DFT results

breithauptite (NiSb) (space group P63/mmc) was studied in PBEsol + SOC, where its temperature coefficient of resistivity at 300 K equals 0.36 % per K, its volume resistivity at 77 K equals 1.5 micro-ohm cm, its 300 K resistivity of a 8 nm line along the most conductive of the three axes equals 22 micro-ohm cm, its current-weighted MFP at 300 K equals 12 nm, its transport relaxation time τ_tr (Drude model, 300 K) equals 14 fs and its Wiedemann–Franz electronic thermal conductivity at 300 K equals 82 W/(m·K).
Within PBEsol + SOC, ordered Ta₂W₀.₅Mo₀.₅ (space group P4/mmm, no. 123) is found to have a temperature coefficient of resistivity at 300 K of 0.36 % per K, a volume resistivity at 77 K of 1.8 micro-ohm cm, a 300 K resistivity of a 8 nm line along the most conductive of the three axes of 17 micro-ohm cm, a current-weighted MFP at 300 K of 7.0 nm, a transport relaxation time τ_tr (Drude model, 300 K) of 9.4 fs and a Wiedemann–Franz electronic thermal conductivity at 300 K of 64 W/(m·K).
Within DFT (r2SCAN), Ba3GaAlGe2 (space group Imm2) is found to have a temperature coefficient of resistivity at 300 K of 0.35 % per K, a volume resistivity at 77 K of 20 micro-ohm cm, a 300 K resistivity of a 8 nm line along the most conductive of the three axes of 65 micro-ohm cm, a current-weighted MFP at 300 K of 4.7 nm, a transport relaxation time τ_tr (Drude model, 300 K) of 11 fs and a Wiedemann–Franz electronic thermal conductivity at 300 K of 7.2 W/(m·K).
Sc₂TiN₃ (space group I4/mmm, no. 139) was studied in DFT (r2SCAN), where its temperature coefficient of resistivity at 300 K equals 0.45 % per K, its volume resistivity at 77 K equals 1.5 micro-ohm cm, its 300 K resistivity of a 8 nm line along the most conductive of the three axes equals 25 micro-ohm cm, its current-weighted MFP at 300 K equals 8.4 nm, its transport relaxation time τ_tr (Drude model, 300 K) equals 11 fs and its Wiedemann–Franz electronic thermal conductivity at 300 K equals 40 W/(m·K).
Within DFT (r2SCAN), Ti4GeN3 (space group P63/mmc) is found to have a temperature coefficient of resistivity at 300 K of 0.44 % per K, a volume resistivity at 77 K of 2.7 micro-ohm cm, a 300 K resistivity of a 8 nm line along the most conductive of the three axes of 42 micro-ohm cm, a current-weighted MFP at 300 K of 3.9 nm, a transport relaxation time τ_tr (Drude model, 300 K) of 8.1 fs and a Wiedemann–Franz electronic thermal conductivity at 300 K of 23 W/(m·K).
YZr₄N₄ (space group I4/m, no. 87) was studied in DFT (r2SCAN), where its temperature coefficient of resistivity at 300 K equals 0.44 % per K, its volume resistivity at 77 K equals 2.5 micro-ohm cm, its 300 K resistivity of a 8 nm line along the most conductive of the three axes equals 39 micro-ohm cm, its current-weighted MFP at 300 K equals 5.8 nm, its transport relaxation time τ_tr (Drude model, 300 K) equals 8.8 fs and its Wiedemann–Franz electronic thermal conductivity at 300 K equals 23 W/(m·K).
SrAuSi₃ (space group I4mm, no. 107) was studied in DFT (r2SCAN), where its temperature coefficient of resistivity at 300 K equals 0.38 % per K, its volume resistivity at 77 K equals 3.1 micro-ohm cm, its 300 K resistivity of a 8 nm line along the most conductive of the three axes equals 28 micro-ohm cm, its current-weighted MFP at 300 K equals 8.3 nm, its transport relaxation time τ_tr (Drude model, 300 K) equals 8.0 fs and its Wiedemann–Franz electronic thermal conductivity at 300 K equals 32 W/(m·K).
BiPtSe (space group P2₁3, no. 198) was studied in DFT (r2SCAN), where its temperature coefficient of resistivity at 300 K equals 0.35 % per K, its volume resistivity at 77 K equals 9.0 micro-ohm cm, its 300 K resistivity of a 8 nm line along the most conductive of the three axes equals 80 micro-ohm cm, its current-weighted MFP at 300 K equals 5.6 nm, its transport relaxation time τ_tr (Drude model, 300 K) equals 8.9 fs and its Wiedemann–Franz electronic thermal conductivity at 300 K equals 16 W/(m·K).